Calculations on Zn3MnSe4(001) (No. 121) (terminated by a half-occupied layer of Zn over 2 Se) with r2SCAN yield a half the trace of the surface stress tensor (tensile positive) of -0.2 N/m.

Calculations on MnNiRuSn (No. 216) with r2SCAN (remark: metallic, and in good metals electrons carry most of the heat) yield a Pugh ratio (K/G) of 2.45, a P-wave velocity VP of 5.36 km s⁻¹, a vt of 2.76 km s⁻¹, an average speed of sound of 3.09 km s⁻¹, a Debye temperature of 377 K and a minimal lattice thermal conductivity (k_min) of 1.0 W/m·K.

With r2SCAN+U, we obtain for Zn2FeWO6 (No. 1) a second-order elastic constant C44 of 55.2 GPa, a second-order elastic constant C55 of 51.9 GPa, a second-order elastic constant C66 of 63.5 GPa, a second-order elastic constant C14 of 0.2 GPa, a second-order elastic constant C15 of -17.5 GPa and a second-order elastic constant C16 of -7.5 GPa.

Calculations on ZrTi2AgN (No. 123) (+2% uniaxial strain along [110], other dimensions held) with r2SCAN yield a lowest zone-centre optic mode frequency (negative when imaginary) of 115.2 cm⁻¹.

With r2SCAN+rVV10, we obtain for rhenium dioxide trifluoride (No. 14) an E_form of -2.16 eV atom⁻¹.

Calculations on Ti3NbN5 (No. 63) with PBEsol yield an E_form of -1.50 eV atom⁻¹.

With r2SCAN, we obtain for Ti3Pd2 (No. 123) a compression modulus of 152 GPa.

With PBEsol, we obtain for CaBi2SnO6 (R3) (-0.5% uniaxial strain along [11-20]) a strain energy Es of 0.090 meV per atom and a longitudinal stress in uniaxial tension (+) or compression (−) of -0.390 GPa.

Calculations on ZrTaNb (I4mm) with r2SCAN yield a Fermi-level density of states g(EF) in the presence of SOC of 1.24 per eV per atom and a cohesive energy including spin-orbit coupling of 6.40 eV atom⁻¹.

Calculations on Yb5Ge4 (No. 62) with r2SCAN yield a Fermi-level DOS projected onto Yb 5d orbitals (per eV per Yb atom) of 0.19, a Fermi-level DOS projected onto Yb 4f orbitals (per eV per Yb atom) of 3.65, a Fermi-level DOS projected onto Ge 4s orbitals (per eV per Ge atom) of 0.004 and a Fermi-level DOS projected onto Ge 4p orbitals (per eV per Ge atom) of 0.20.

Calculations on Sc4TiRh5 (No. 123) with r2SCAN yield a volume of 16.2 Å³ per atom.

With PBEsol on HSE06 bands + spin-orbit coupling, we obtain for positive charge carriers (holes) in Zr3GeO8 (No. 121) (remark: The power factor isn't converged with the carriers' mesh of wavevectors) a total density-of-states effective mass at 300 K of 3.4 m₀, an effective density of states (300 K) of 16 ×10¹⁹ per cm³, a modelled thermoelectric power at 1 × 10¹⁸ carriers/cm³ and 300 K of 610 μV K⁻¹, a modeled (S²σ)_max at 300 K of 5.4 μW/(cm K²), an electronic dielectric constant of 4.50 and a total dielectric constant (electronic + ionic) of 23.9.